Calculated properties

Formula; Symmetry; System; Theory; Result
HfCuGaGe; P4/nmm, #129; -; r2SCAN; "energy width ΔE of the hyperbolic window 0.00 eV; ⟨ε_2^inter⟩ (800–2500 nm) 32"
Ca2Ga3Al2; C2/m; -; r2SCAN; mean atomic volume 21.0 Å3/atom
CePdAs; P6_3/mmc, #194; -; r2SCAN; "imaginary part of the interband dielectric function at 0.5 eV 11; imaginary part of the interband dielectric function at 0.75 eV 4.6; imaginary part of the interband dielectric function at 1 eV 3.5; imaginary part of the interband dielectric function at 1.25 eV 4.7; imaginary part of the interband dielectric function at 1.5 eV 26; imaginary part of the interband dielectric function at 2 eV 22"
SbNO; Cc, #9; +0.5% biaxial strain in the (001) plane; BEEF-vdW; calculated direct gap E_g,dir 1.550 eV
Ca2Zn2Ga3; C2/m, #12; -; r2SCAN; "magnitude of e²qQ/h at the Zn site 8.90 MHz; highest Zn NQR frequency 2.38 MHz"
indium oxyhydroxide; Pmn2_1, #31; hole transport; HSE06 + spin-orbit coupling; "maximum power factor per unit relaxation time (PF/τ) at 300 K 20 ×10¹⁰ W/(m K² s); maximum power factor per unit relaxation time (PF/τ) at 600 K 50 ×10¹⁰ W/(m K² s); maximum power factor per unit relaxation time (PF/τ) at 900 K 60 ×10¹⁰ W/(m K² s)"
Ba2AsF7; C2/c, #15; -; r2SCAN; "elastic constant C11 48.6 GPa; elastic constant C12 8.9 GPa; elastic constant C13 -0.7 GPa; elastic constant C22 37.6 GPa; elastic constant C23 12.5 GPa; elastic constant C33 58.7 GPa"
CrTi4Se8; C2/m; -; r2SCAN; "normalized volume derivative of the magnetic moment, (V/M)(dM/dV) 0.82; modulus of hydrostatic compression 47.8 GPa"